Simulation summary

r²SCAN run on Li2VF6 (P4_2/mnm, #136) (remark: the magnetic order is undecided) finished: maximum on-site magnetic moment = 0.77 μ_B, magnetization = 0.13 T, energy of the lowest non-ferromagnetic order relative to the ferromagnetic state = 1 meV per magnetic atom